Calculated properties

tetragonal Y4Na5Si4O16F [I-4, No. 82], for T = 300 K | DFT (r2SCAN) | lattice thermal conductivity: 1.7 W/(m K) | isotopically pure lattice thermal conductivity: 1.7 W/(m K) | lattice thermal conductivity in 100 nm grains: 1.6 W/(m K) | lattice thermal diffusivity: 0.67 mm²/s | isochoric heat capacity: 2.55 MJ/(m³ K)
rhombohedral ScFeF6 [R-3, No. 148], for T = 300 K | r2SCAN+U | lattice thermal conductivity (a): 4.0 W/(m K) | lattice thermal conductivity (b): 4.0 W/(m K) | lattice thermal conductivity (c): 5.5 W/(m K)
AgAlSiS4 [I-4], at 300 K | DFT (r2SCAN) | lattice thermal conductivity: 2.7 W/(m K) | isotopically pure lattice thermal conductivity: 2.7 W/(m K) | lattice thermal conductivity in 100 nm grains: 1.5 W/(m K) | lattice thermal diffusivity: 1.7 mm²/s | isochoric heat capacity: 1.59 MJ/(m³ K) | heat capacity weighted anharmonic linewidth percent of frequency: 2.8
monoclinic NbGaSr2O6 [C2/m, No. 12], for T = 300 K | DFT (r2SCAN) | lattice thermal conductivity (a): 4.1 W/(m K) | lattice thermal conductivity (b): 4.4 W/(m K) | lattice thermal conductivity (c): 4.5 W/(m K)